AuPtF4 [C2/m] by SevenNet-0 (machine-learned potential) => energy of formation -0.95 eV/atom
Pb5Ge3O11 [P3] by LAK => energy of formation -1.65 eV/atom
Cs2SiCl5Br [I4mm] by DFT-HSE06 => energy of formation -1.60 eV/atom
Ca3Al [Pm-3m] by DFT-r2SCAN => energy of formation -0.05 eV/atom
Pt2YB2C [I4/mmm] by DFT-PBEsol => energy of formation -0.65 eV/atom
SnCu2Tl2Se4 [C2/m] by DFT-HSE06 (remark: doubtful: it includes the strain energy of another functional's geometry) => energy of formation -0.39 eV/atom
WVO2 [R-3m] by DFT-r2SCAN => energy of formation -1.61 eV/atom
Be23Si5N22 [Pm] by DFT-r2SCAN => energy of formation -1.25 eV/atom
ScK2SbTeS3 [Pm] by r2SCAN+rVV10 (remark: doubtful: it includes the strain energy of another functional's geometry) => energy of formation -1.33 eV/atom
Re3VZr2 [R-3m] by DFT-r2SCAN => energy of formation -0.44 eV/atom
AlIr2Ti [Fm-3m] by DFT-HSE06 => energy of formation -1.11 eV/atom
Ca3NAs [P6_3/mmc] by PET-MAD-S 1.6 (machine-learned potential) => energy of formation -1.18 eV/atom